Computed values

| crystal | symmetry | case | method | remark | result | expt. |
|---|---|---|---|---|---|---|
| Gd₂H₂BrCl₃ | P3m1 | - | r²SCAN+rVV10 shifted to the HSE06 gap | - | n(E ⊥ c) at 589 nm 2.02; RI at 589 nm (along c) 1.91 | - |
| Sr₂GeF₈ | C2/m | - | DFT-r2SCAN | - | zz component of the Sr electric-field-gradient tensor in its principal axis system 7.99 ×10²¹ V/m²; strontium electric field gradient (EFG) asymmetry parameter 0.27; magnitude of CQ(Sr) 58.9 MHz; highest zero-field quadrupole resonance frequency of the Sr nuclei 9.76 MHz; zz component of the Ge electric-field-gradient tensor in its principal axis system -6.12 ×10²¹ V/m²; germanium electric field gradient (EFG) asymmetry parameter 0.22 | - |
| K₂CuPdF₆ | I4/mmm | - | r²SCAN+U | - | number of electrons in occupied 3p states per K atom 6.0; potassium 3p band centre (filled states only, valence band top at zero) -12.14 eV; number of electrons in occupied 3d states per Cu atom 9.1; copper 3d band centre (filled states only, valence band top at zero) -3.63 eV; number of electrons in occupied 4d states per Pd atom 8.3; palladium 4d band centre (filled states only, valence band top at zero) -2.01 eV | - |
| cubic K2LiAlF6 | Fm-3m | - | DFT-r2SCAN | - | static relative permittivity 6.9 | - |
| ThPt2Si2 | P4/nmm | - | DFT-r2SCAN | - | V/N 17.9 A^3/atom | - |
| Dy2O2(CN2) | P-3m1 | - | DFT-r2SCAN | - | phonon cutoff frequency 2230 cm⁻¹; highest LO phonon frequency at Γ 2230 cm⁻¹; phonon band center 453 cm⁻¹; first-moment Debye temperature 869 K; maximum phonon gap 718 cm⁻¹; zero-point energy (ZPE) 84.3 meV per atom | - |
| SrInSi | P6₃/mmc | - | DFT-r2SCAN | - | number of electrons in occupied 5s states per In atom 1.2; occupied In 5s band centre relative to EF -6.39 eV; number of electrons in occupied 5p states per In atom 2.4; occupied In 5p band centre relative to EF -3.07 eV; number of electrons in occupied 3p states per Si atom 3.4; occupied Si 3p band centre relative to EF -2.64 eV | - |
| pyrochlore Lu₂Mn₂O₇ | - | - | r²SCAN+U and HSE06 | - | static relative permittivity 20.1 | - |
| CoAuS₂ | R3̄m | hole carriers | r²SCAN + SOC | The undoped crystal's own electrons and holes change the coefficient by 10 μV/K or more up to 10¹⁹ per cm³ at 600 K and up to 10²⁰ at 900 K, and the second set's often at heavier doping and lower temperature too. Those values, of which some even have their sign reversed, hang on the gap, and on giving electrons and holes the same relaxation time. r2SCAN usually makes a gap too narrow. HSE06 gives these bands a gap of 1.19 eV | thermopower at room temperature for a doping level of 1e+18 cm⁻³ 498 μV K⁻¹; thermopower at room temperature for a doping level of 1e+19 cm⁻³ 304 μV K⁻¹; thermopower at room temperature for a doping level of 1e+20 cm⁻³ 143 μV K⁻¹; thermopower at room temperature for a doping level of 1e+21 cm⁻³ 55 μV K⁻¹ | - |
| Cr₄V₂O₉ | P3̄c1 | - | r²SCAN+U | - | F_vib(50 K) 76 meV per atom; F_vib(100 K) 75 meV per atom; F_vib(200 K) 70 meV per atom; F_vib(298 K) 59 meV per atom; F_vib(600 K) -11 meV per atom; F_vib(1000 K) -157 meV per atom | - |
| Y₂O₃ | Pbcn | 5 GPa | DFT-r2SCAN | - | a-axis lattice constant 8.233 Å; b-axis length 5.710 Å; unit-cell edge length c 5.821 Å; density 5.481 g/cm³; mean nearest-neighbour distance 2.216 Å; minimum first-shell coordination distance d_min of Y 2.213 Å | Y2O3 (cubic, Ia-3) at ambient pressure: density 5.03 g/cm³ (theoretical density) |
| Pnma SnS(100) on R-3m MgAl2Se4(0001) | - | - | r²SCAN+rVV10 | - | work of separation 0.25 J/m2; shortest distance across the interface 3.59 Å; interface dipole (ID) 0.13 eV | - |
| InTaO | P4mm | - | DFT-r2SCAN | - | net magnetization 0.00 μB per atom | - |
| Sc₃Ni₂Os₄ | Cmcm | - | DFT-r2SCAN | the magnetic order is undecided | net magnetization 0.06 μB per atom | - |
| MoO₃/HfNBr vdW heterojunction | - | - | r²SCAN+rVV10 | unreliable, as it has next to no gap | interlayer binding energy 9.76 meV/Å^2 | - |
| RhF₄ | Fdd2 | - | PBEsol+U | - | static relative permittivity 5.0 | - |